Task: estimate the r2SCAN+rVV10 result for HgBiAs [P3m1].
Answer: color coordinate L* 87, CIE 1976 a* coordinate 1, CIE b* 1 and C*ab 1

Task: estimate the r2SCAN result for CuZn4Ga [I4/mcm].
Answer: color coordinate L* 90, CIE 1976 a* coordinate 1, CIE b* 0.00 and C*ab 1

Q: What does r2SCAN+rVV10 give for ZrPoS [P3m1]?
A: The color coordinate L* is 64, the CIE 1976 a* coordinate is 5, the CIE b* is 0.00 and the C*ab is 5.

Task: estimate the r2SCAN result for Hf3IrPd2Al3 [P-62m].
Answer: color coordinate L* 80, CIE 1976 a* coordinate -1, CIE b* 10 and C*ab 10

Task: estimate the r2SCAN result for Ca2CuZn [P4/mmm].
Answer: color coordinate L* 73, CIE 1976 a* coordinate 4, CIE b* 2 and C*ab 5

Q: What does r2SCAN+rVV10 give for Ba2ScMg2Bi4 [C2/m]?
A: The color coordinate L* is 70, the CIE 1976 a* coordinate is 0.00, the CIE b* is -4 and the C*ab is 4.

Task: estimate the r2SCAN result for Sc2PtCu2 [Immm].
Answer: color coordinate L* 76, CIE 1976 a* coordinate 2, CIE b* 9 and C*ab 9

Task: estimate the r2SCAN result for V2GeN [P6_3/mmc].
Answer: color coordinate L* 76, CIE 1976 a* coordinate 4, CIE b* 4 and C*ab 6

Q: What does r2SCAN give for HfCd [P4/nmm]?
A: The color coordinate L* is 78, the CIE 1976 a* coordinate is 8, the CIE b* is -2 and the C*ab is 8.

Task: estimate the r2SCAN result for Y2GaSi2 [C2/m].
Answer: color coordinate L* 75, CIE 1976 a* coordinate 0.00, CIE b* 1 and C*ab 1

Q: What does r2SCAN give for Au2Zn3Sn2 [P6_3/mmc]?
A: The color coordinate L* is 88, the CIE 1976 a* coordinate is -1, the CIE b* is 0.00 and the C*ab is 2.

Q: What does r2SCAN give for Cr2GeS4 [Fd-3m]?
A: The color coordinate L* is 62, the CIE 1976 a* coordinate is -2, the CIE b* is -2 and the C*ab is 3.

Q: What does r2SCAN give for Mg4In3Bi [Pmma]?
A: The color coordinate L* is 90, the CIE 1976 a* coordinate is 1, the CIE b* is -3 and the C*ab is 3.

Task: estimate the r2SCAN result for BaV2P2 [I4/mmm].
Answer: color coordinate L* 66, CIE 1976 a* coordinate 5, CIE b* -2 and C*ab 5

Task: estimate the r2SCAN+rVV10 result for ScSnTe3 [P2_1/m].
Answer: color coordinate L* 71, CIE 1976 a* coordinate -4, CIE b* -2 and C*ab 4

Q: What does r2SCAN give for Ni2CuAuN [P4/mmm]?
A: The color coordinate L* is 75, the CIE 1976 a* coordinate is -5, the CIE b* is 15 and the C*ab is 16.

Task: estimate the r2SCAN result for TiV2Ir9 [P4/mmm].
Answer: color coordinate L* 85, CIE 1976 a* coordinate 1, CIE b* -3 and C*ab 3

Task: estimate the r2SCAN result for YSc3Al4 [Pmma].
Answer: color coordinate L* 78, CIE 1976 a* coordinate 1, CIE b* 1 and C*ab 2

Task: estimate the r2SCAN result for Y2AuZn2 [C2/m].
Answer: color coordinate L* 79, CIE 1976 a* coordinate 0.00, CIE b* 11 and C*ab 11

Q: What does r2SCAN give for Ta5Ni [C2/m]?
A: The color coordinate L* is 83, the CIE 1976 a* coordinate is 1, the CIE b* is 4 and the C*ab is 4.

Task: estimate the r2SCAN result for Zr3Ga2 [P4/mbm].
Answer: color coordinate L* 70, CIE 1976 a* coordinate 0.00, CIE b* 1 and C*ab 1

Q: What does r2SCAN give for Ta5Zn [Cmmm]?
A: The color coordinate L* is 81, the CIE 1976 a* coordinate is 0.00, the CIE b* is 6 and the C*ab is 6.

Task: estimate the r2SCAN result for Ce2RhIr [P2_1/m].
Answer: color coordinate L* 80, CIE 1976 a* coordinate -1, CIE b* -1 and C*ab 1

Task: estimate the r2SCAN+rVV10 result for CaLa2YSe4 [P2/m].
Answer: color coordinate L* 54, CIE 1976 a* coordinate -2, CIE b* 30 and C*ab 30